formula & space group & theory & E_f [eV per atom] & lab value \\
\hline
tetragonal Ca2EuSbBr3 & P4/mmm, #123 & r²SCAN+rVV10 & -1.93 & - \\
orthorhombic V3Si2O8 & Cmce, #64 & hybrid DFT (HSE06) & -2.77 & - \\
orthorhombic AgCuCo2F8 & Cmmm, #65 & r²SCAN+U & -1.95 & - \\
hexagonal NaSnBi & P63mc, #186 & PET-MAD-S 1.6 (machine-learned potential) & -0.24 & - \\
Ni4B3 & Pnma & revPBE+D3 & -0.34 & formation enthalpy = -179.1 kJ/mol (orthorhombic, 298 K) \\
triclinic Na4MoSe5 & P1, #1 & DFT (r2SCAN) & -0.95 & - \\
rhombohedral Sr3CdPtO6 & R-3c, #167 & DFT (r2SCAN) & -2.21 & - \\
tetragonal ScPaGe2O8 & I-4m2, #119 & DFT (r2SCAN) & -2.82 & - \\